Within r2SCAN+rVV10, chalcopyrite MgGeAs<sub>2</sub>(110) covered by tetragonal CdSiAs<sub>2</sub>(110) is found to have a work of separation of 1.57 J/m², a shortest distance across of 2.36 Å and an interface dipole of 0.11 eV.
Li2FeRh3O8 (space group R-3m) was studied in r2SCAN+U, where its interband ε2 (0.5 eV) equals 12, its interband ε2 (0.75 eV) equals 7.7, its interband ε2 (1 eV) equals 4.5, its interband ε2 (1.25 eV) equals 0.99, its interband ε2 (1.5 eV) equals 0.14 and its interband ε2 (2 eV) equals 0.74.
Within r2SCAN+rVV10, Ag2BeSnTe4 (space group I-42m) (at 300 K) is found to have a median free path (heat carriers) of 40 nm, a median speed (heat carriers) of 1.4 km/s and a median lifetime (heat carriers) of 24 ps.
Bi<sub>4</sub>SnTe<sub>7</sub> (space group P-3m1, no. 164) was studied in r2SCAN+rVV10, where its rms displacement along one axis at 298 K (Bi) equals 0.119 Å, its rms displacement along one axis at 298 K (Sn) equals 0.120 Å and its rms displacement along one axis at 298 K (Te) equals 0.106 Å.